Calculated properties

At the PBEsol level, In2LuAlSe2S4 (P1) shows a volume of the conventional unit cell (10 atoms) of 220.2 Å³. At the PET-MAD-S 1.6 (machine-learned potential) level, CdZn (Fd-3m) shows a volume of the conventional unit cell of 290.8 Å³ and a number of formula units Z of 8. At the revPBE+D3(BJ) level, SrSeO4 (F-43m) shows a volume of the conventional unit cell (24 atoms) of 434.5 Å³. At the MACE-MPA-0 (machine-learned potential) level, Hf3Fe4Al (R-3m) shows a volume of the conventional unit cell (hexagonal axes) of 347.0 Å³ and a number of formula units Z of 3. At the r2SCAN level, SrLaZnRuO6 (Pc) shows a volume of the conventional unit cell of 247.6 Å³ and a number of formula units Z of 2. According to HSE06, Mg2Hg4Se5S (Cm) has a volume of the conventional unit cell (Z = 2) of 665.3 Å³. According to r2SCAN, Al2GeS (I-42d) has a volume of the conventional unit cell (16 atoms) of 350.2 Å³. According to PBEsol, HfS (I4_1md) has a volume of the conventional unit cell of 133.0 Å³, a number of atoms in the cell of 8 and a volume per atom of 16.63 Å³. According to SCAN, anatase TiO2 (I41/amd) has a volume of the conventional unit cell of 136.8 Å³, a number of atoms in the cell of 12 and a volume per atom of 11.40 Å³. At the HSE06 level, stannite Cu2CdSnSe4 (I-42m) shows a volume of the conventional unit cell (Z = 2) of 397.2 Å³. At the SevenNet-l3i5 (machine-learned potential) level, Cd2Sn2S3Se (Cm) shows a volume of the conventional unit cell of 422.1 Å³ and a number of formula units Z of 2. At the PET-OMat-S (machine-learned potential) level, Zn3As2 (Pn-3m) shows a volume of the conventional unit cell of 212.3 Å³ and a number of formula units Z of 2.